DFT results

MoWSe2S2 [Pm] was studied in r2SCAN+rVV10, where its cell volume V equals 116.0 Å³ and its number of atoms in the cell equals 6.
Within r2SCAN+rVV10, GaLa3Te2 [Fddd] is found to have a volume of the unit cell of 3184 Å³, a number of atoms in the cell of 96 and a volume per atom of 33.17 Å³.
Within DFT-r2SCAN, Ca2Cu2ZnGe3 [Amm2] is found to have a volume of the conventional unit cell (Z = 2) of 302.6 Å³.
Within DFT-r2SCAN, PtCoCaO6 [P312] is found to have a cell volume (9 atoms) of 108.3 Å³ and a volume per atom of 12.03 Å³.
Within BEEF-vdW, defect chalcopyrite HgGa2S4 [I-4] is found to have a cell volume V (Z = 2) of 336.2 Å³ and a volume per atom of 24.02 Å³.
FePS [P2_1/c] was studied in DFT-PBEsol, where its unit-cell volume (12 atoms) equals 151.8 Å³ and its volume per atom equals 12.65 Å³.
Ga6ZnCu2Ti3 [Cmmm] was studied in r2SCAN+rVV10, where its cell volume V (24 atoms) equals 343.0 Å³.
Within optB88-vdW, AlGaMg6 [P4/mmm] is found to have a cell volume V (8 atoms) of 164.9 Å³.
SrLaF5 [C2/c] was studied in DFT-r2SCAN, where its unit-cell volume equals 422.3 Å³ and its number of atoms in the cell equals 28.
AlGaInYN4 [Pm] was studied in optPBE-vdW, where its unit cell volume equals 111.5 Å³ and its number of atoms in the cell equals 8.
Within DFT-HSE06, SrGeNb2O8 [C2/m] is found to have a volume of the conventional unit cell (24 atoms) of 366.6 Å³.
CoBPO6H2 [P3_121] was studied in r2SCAN+U, where its volume of the conventional unit cell equals 613.8 Å³ and its number of atoms in the cell equals 66.
MgS [R3m] was studied in DFT (LDA), where its volume of the unit cell (hexagonal axes) equals 1073 Å³ and its number of formula units Z equals 24.
AlGa3SbAs3 [P3m1] was studied in DFT-PBEsol, where its volume of the unit cell equals 193.0 Å³ and its number of formula units Z equals 1.
Within PBE+U, CrCu8O6 [P6_3cm] is found to have a unit cell volume (Z = 2) of 382.8 Å³ and a volume per atom of 12.76 Å³.
Within DFT-r2SCAN, AgPO3 [C2/m] is found to have a volume of the unit cell of 218.8 Å³ and a number of atoms in the cell of 20.
Ga2AlN2Sb [P3m1] was studied in MACE-MPA-0 (machine-learned potential), where its unit cell volume (12 atoms) equals 198.7 Å³.
tetragonal Mo2B [I4/mcm] was studied in DFT-r2SCAN, where its unit-cell volume (Z = 4) equals 145.8 Å³.
Na2HgS2 [C2/m] was studied in DFT-r2SCAN, where its unit cell volume (Z = 2) equals 251.1 Å³.
Within rVV10, V4C2AsP3 [Pm] is found to have a volume of the conventional unit cell (10 atoms) of 124.5 Å³.
Ti2Hf3N5 [I4/mmm] was studied in DFT-r2SCAN, where its unit cell volume equals 217.7 Å³, its number of atoms in the cell equals 20 and its volume per atom equals 10.89 Å³.
Al3InTe4 [P6_3mc] was studied in r2SCAN+D3(BJ), where its cell volume V (16 atoms) equals 517.0 Å³.
CdPtSc6 [F4_132] was studied in DFT-r2SCAN, where its cell volume equals 1362 Å³, its number of atoms in the cell equals 64 and its volume per atom equals 21.28 Å³.
V2NbTaC3 [R3m] was studied in PET-MAD-S 1.6 (machine-learned potential), where its unit-cell volume (hexagonal axes) equals 233.6 Å³, its number of atoms in the cell equals 21 and its volume per atom equals 11.12 Å³.
Tl2KCsSe4 [I4] was studied in DFT-PBEsol, where its conventional cell volume (48 atoms) equals 1471 Å³.
RbMg4Sb3 [P4/mmm] was studied in r2SCAN+rVV10, where its unit-cell volume equals 245.8 Å³ and its number of atoms in the cell equals 8.
Pd was studied in LAK, where its volume of the conventional unit cell (4 atoms) equals 65.33 Å³.
Mo3K2S4 [R-3] was studied in DFT-r2SCAN, where its cell volume (hexagonal axes) equals 1231 Å³ and its number of atoms in the cell equals 54.
Within DFT-r2SCAN, L21 InAg2Y is found to have a cell volume V (16 atoms) of 335.8 Å³.
Within r2SCAN+D3, DyAs [Fm-3m] is found to have a cell volume V (8 atoms) of 192.1 Å³.
PtRh2Ru [I4/mmm] was studied in DFT-PBEsol, where its cell volume equals 110.5 Å³ and its number of formula units Z equals 2.
Within DFT-HSE06, Ga2STe2 [Imm2] is found to have a cell volume of 293.7 Å³, a number of formula units Z of 2 and a volume per atom of 29.37 Å³.